Calculated properties

Cr$_4$Mo$_3$W (space group Pmmm) by r2SCAN → W 5d partial density of states at the Fermi level per eV per W atom 0.28, Mo 4d partial density of states at the Fermi level per eV per Mo atom 0.36, Cr 3d partial density of states at the Fermi level per eV per Cr atom 0.48
As$_2$Ba$_2$Zn (space group Ibam) by r2SCAN+rVV10 → average net Bader charge per Ba atom 1.31 e, average net Bader charge per Zn atom 0.38 e, average net Bader charge per As atom -1.50 e
delafossite AgGaO$_2$ (space group R$\bar{3}$m) by TASK → TASK-calculated energy separation between the lowest direct gap and the fundamental gap 1.22 eV
Ge$_2$Se$_{10}$Sn$_3$ (space group P$\bar{3}$m1), neutral Se vacancy (site 1 of 5), vs. pure elements, 45 atoms/cell by HSE06 (remark: doubtful: it includes the strain energy of another functional's geometry) → E$_f$ 1.89 eV
NpB2O6 (space group C2) by r2SCAN+rVV10 → C$_{44}$ 54.1 GPa, C$_{55}$ 71.6 GPa, C$_{66}$ 26.0 GPa, C$_{15}$ 20.4 GPa, C$_{25}$ 49.4 GPa, C$_{35}$ 75.7 GPa
Np$_2$O$_2$S (space group P$\bar{3}$m1) by r2SCAN → principal EFG component V$_{zz}$ at the O site 0.54 ×10²¹ V/m², asymmetry parameter of the electric field gradient at O 0.95, absolute value of the nuclear quadrupole coupling constant of oxygen 0.336 MHz, highest O NQR frequency 0.090 MHz, principal EFG component V$_{zz}$ at the S site 1.38 ×10²¹ V/m², asymmetry parameter of the electric field gradient at S 0.12
Sr2MnGe2O7 (space group P-421m) by r2SCAN+U and HSE06 (remark: signs depend on the cell's orientation) → piezoelectric stress constant (e$_{14}$) 0.02 C m⁻², piezoelectric stress constant (e$_{36}$) -0.08 C m⁻²
BiO$_6$Pb$_2$Ru, (001)-oriented film, around 8 Å in thickness, indices relative to the ordered structure's axes by r2SCAN (remark: not the ground state) → largest atomic spin magnetic moment 1.896 Bohr magnetons